Calculated properties

- NdMnSbO [P4/nmm, No. 129]: r2SCAN mean phonon frequency (Nd) 126 cm-1, mean phonon frequency (Mn) 165 cm-1, mean phonon frequency (Sb) 115 cm-1, mean phonon frequency (O) 379 cm-1